DFT results

compound; space group; method; result
Co3 V2 Zn1; P4/mmm, #123; r2SCAN meta-GGA; cell volume V (6 atoms) 70.98 Å³
Au1 La1 Se1; P4/nmm, #129; DFT (PBEsol); cell volume (Z = 2) 157.4 Å³
Ge1 Li1 Mn2; Fm3̄m, #225; r2SCAN meta-GGA; "unit-cell volume (Z = 4) 223.5 Å³; volume per atom 13.97 Å³"
Ge1 S4 Sr2; P2₁/m, #11; PET-MAD-S 1.6 (machine-learned potential); "unit cell volume 354.1 Å³; number of atoms in the cell 14"
Fe2 O5 Si1 Sr1; Cc, #9; r2SCAN+U; "unit cell volume 1932 Å³; number of formula units Z 16; volume per atom 13.42 Å³"
Pb2SnSeTe2; Cm; MACE-MPA-0 (machine-learned potential); cell volume (24 atoms) 789.6 Å³
1T-NbTe₂; -; vdW-DF3-opt2; "unit cell volume 78.90 Å³; number of formula units Z 1"
S3 Y4; R3̄m, #166; r2SCAN+rVV10; "volume of the conventional unit cell (hexagonal axes, Z = 3) 483.6 Å³; volume per atom 23.03 Å³"
MnRu2Bi; Fm-3m; r2SCAN+rVV10; unit cell volume (Z = 4) 251.3 Å³
As1 In8 P7; Fmm2, #42; GFN1-xTB (tight binding); "unit-cell volume 1714 Å³; number of atoms in the cell 64"
monoclinic V₆C₅; C2/m, #12; DFT (PBEsol); unit cell volume (22 atoms) 208.8 Å³
Si2 Sn3; R3m, #160; GFN1-xTB (tight binding); "cell volume V (hexagonal axes, 30 atoms) 861.6 Å³; volume per atom 28.72 Å³"